First-principles data

Q: What does a learned potential, harmonic, at constant volume, on a structure that the potential relaxed and DFT didn't give for IrAl2 (Fm-3m)?
A: The MLIP harmonic C_V(298 K) is 67.5 J/(mol K).

Q: What does a learned potential, harmonic, at constant volume, on a structure that the potential relaxed and DFT didn't give for PdPtGe2Se2 (P21)?
A: The MLIP harmonic C_V(298 K) is 139.2 J/(mol K).

Q: What does a learned potential, harmonic, at constant volume, on a structure that the potential relaxed and DFT didn't give for BiB3S6 (Cc)?
A: The MLIP harmonic C_V(298 K) is 187 J/(mol K).

Task: estimate the a learned potential, harmonic, at constant volume, on a structure that the potential relaxed and DFT didn't result for KPd2Br5 (Fdd2).
Answer: MLIP harmonic C_V(298 K) 191.2 J/(mol K)

Q: What does a learned potential, harmonic, at constant volume, on a structure that the potential relaxed and DFT didn't give for Mo3PTe3 (P63/m) (element: Te)?
A: The MLIP harmonic C_V(298 K) is 162.4 J/(mol K).

Task: estimate the a learned potential, harmonic, at constant volume, on a structure that the potential relaxed and DFT didn't result for Li2GeSiO5 (Cm).
Answer: MLIP harmonic C_V(298 K) 148.5 J/(mol K)

Task: estimate the a learned potential, harmonic, at constant volume, on a structure that the potential relaxed and DFT didn't result for hafnium monohydride (HfH) (P42/mmc) (element: H).
Answer: MLIP harmonic C_V(298 K) 26.2 J/(mol K)

Task: estimate the a learned potential, harmonic, at constant volume, on a structure that the potential relaxed and DFT didn't result for Cs2LiBiO4 (Cmc21).
Answer: MLIP harmonic C_V(298 K) 168.8 J/(mol K)

Q: What does a learned potential, harmonic, at constant volume, on a structure that the potential relaxed and DFT didn't give for Ba7Sr2CaO10 (Pmm2)?
A: The MLIP harmonic C_V(298 K) is 458 J/(mol K).

Q: What does PET-MAD, harmonic, at constant volume, on a structure that the potential relaxed and DFT didn't give for LiSr2CuP2 (Pmmn)?
A: The MLIP harmonic C_V(298 K) is 136.8 J/(mol K).

Task: estimate the a learned potential, harmonic, at constant volume, on a structure that the potential relaxed and DFT didn't result for Sc3RuRh2Sn3 (P-62m) (element: Sn).
Answer: MLIP harmonic C_V(298 K) 212.4 J/(mol K)

Q: What does a learned potential, harmonic, at constant volume, on a structure that the potential relaxed and DFT didn't give for Gd2S3 (Pnma)?
A: The MLIP harmonic C_V(298 K) is 115.0 J/(mol K).